Mn<sub>2</sub>ThSi<sub>4</sub>O<sub>12</sub> in P4/nbm, tetragonal / r²SCAN+U+rVV10 / net moment per formula unit 0.00 μB